DFT results

Task: estimate the r2SCAN+rVV10 result for tetragonal Ge2 Hf3 (P4/mbm).
Answer: conventional cell volume (Z = 2) 185.7 Å³ and volume per atom 18.57 Å³

Q: What does LDA give for LiCuPbN2 (P-4m2)?
A: The conventional cell volume is 62.81 Å³, the number of atoms in the cell is 5 and the volume per atom is 12.56 Å³.